Computed values

Crystal & Space group & System & Theory & Result \\
\hline
yttrium scandate & Ibca & Sc self-interstitial (Sc$_{i}$), optimal growth conditions for forming the defect & r²SCAN with HSE06 band edges & ΔE$_{f}$(q = +3) with the Fermi energy at the VBM -9.46 eV; ΔE$_{f}$(q = +2) with the Fermi energy at the VBM -5.46 eV; ΔE$_{f}$(q = 0) with the Fermi energy at the VBM 3.63 eV; ΔE$_{f}$(q = -1) with the Fermi energy at the VBM 8.51 eV; ΔE$_{f}$(q = -2) with the Fermi energy at the VBM 13.58 eV \\
Al$_{2}$GaB$_{2}$N$_{5}$ & Imm2 & - & PBEsol & lowest zone-center optical phonon frequency (negative if imaginary) 180.0 cm-1; mean clamped-ion dielectric constant 5.131; average κ$_{L}$ at room temperature 53.58 W/(m K); average lattice thermal conductivity of the isotopically pure crystal at room temperature 55.79 W/(m K); long-wavelength index of refraction (isotropic average) 2.265 \\